Simulation summary

BiPd₂ [#63] by r²SCAN => energy above hull (E_hull) 38 meV per atom, atomization energy per atom 3.72 eV/atom, D(EF) 0.50 per eV per atom, γ_band 3.51 mJ/(mol K²), volumetric mass density 12.53 g/cm^3, formation energy with SOC -0.164 eV/atom
Pt₈NiV₂ [#71] by r²SCAN => energy above hull (E_hull) 81 meV per atom, atomization energy per atom 5.74 eV/atom, D(EF) 0.51 per eV per atom, γ_band 13.2 mJ/(mol K²), volumetric mass density 17.46 g/cm^3, formation energy with SOC -0.321 eV/atom
BiGaInCa [#47] by r2SCAN+rVV10 => energy above hull (E_hull) 123 meV per atom, atomization energy per atom 3.00 eV/atom, D(EF) 0.39 per eV per atom, γ_band 3.64 mJ/(mol K²), volumetric mass density 7.02 g/cm^3, formation energy with SOC -0.388 eV/atom
RhTi₆P₂ [#189] by r²SCAN => energy above hull (E_hull) 102 meV per atom, atomization energy per atom 5.38 eV/atom, D(EF) 0.89 per eV per atom, γ_band 18.90 mJ/(mol K²), volumetric mass density 5.47 g/cm^3
CoZrSc₄ [#12] by r²SCAN => energy above hull (E_hull) 57 meV per atom, atomization energy per atom 4.48 eV/atom, D(EF) 0.88 per eV per atom, γ_band 12.48 mJ/(mol K²), volumetric mass density 4.26 g/cm^3
NbRh4Al5 [P4/mmm] by r²SCAN => energy above hull (E_hull) 16 meV per atom, atomization energy per atom 5.62 eV/atom, D(EF) 0.28 per eV per atom, γ_band 6.6 mJ/(mol K²), volumetric mass density 7.64 g/cm^3
Ca2LaNi2Pt7 [R-3m] by r²SCAN => energy above hull (E_hull) 6 meV per atom, atomization energy per atom 5.62 eV/atom, D(EF) 0.50 per eV per atom, γ_band 14.2 mJ/(mol K²), volumetric mass density 13.26 g/cm^3, formation energy with SOC -0.843 eV/atom
Ba3Au3Zn8 [Immm] by r²SCAN => energy above hull (E_hull) 77 meV per atom, atomization energy per atom 2.38 eV/atom, D(EF) 0.44 per eV per atom, γ_band 14.4 mJ/(mol K²), volumetric mass density 7.70 g/cm^3, formation energy with SOC -0.375 eV/atom
PtRhLiSi [#216] by r²SCAN => energy above hull (E_hull) 0.0 meV per atom, atomization energy per atom 5.20 eV/atom, D(EF) 0.34 per eV per atom, γ_band 3.20 mJ/(mol K²), volumetric mass density 11.27 g/cm^3, formation energy with SOC -0.844 eV/atom
V2Fe3Zn2 [Cmmm] by r²SCAN => energy above hull (E_hull) 149 meV per atom, atomization energy per atom 3.72 eV/atom, D(EF) 0.52 per eV per atom, γ_band 8.54 mJ/(mol K²), volumetric mass density 7.18 g/cm^3
CaY2AlN [P4/mmm] by r²SCAN => energy above hull (E_hull) 35 meV per atom, atomization energy per atom 4.70 eV/atom, D(EF) 0.11 per eV per atom, γ_band 1.25 mJ/(mol K²), volumetric mass density 3.89 g/cm^3
SnSc₆P₂Se₃ [#12] by r²SCAN => energy above hull (E_hull) 55 meV per atom, atomization energy per atom 5.10 eV/atom, D(EF) 0.38 per eV per atom, γ_band 10.8 mJ/(mol K²), volumetric mass density 4.58 g/cm^3, formation energy with SOC -1.616 eV/atom